Simulation summary

formula	symmetry	functional	result
monoclinic H3Nb2Se6Ta	Cm	r²SCAN+D3(BJ)	unit-cell volume (24 atoms) 403.3 Å³
orthorhombic Li3O4Ta	Pmn2_1	hybrid DFT (HSE06)	unit-cell volume 180.6 Å³; number of atoms in the cell 16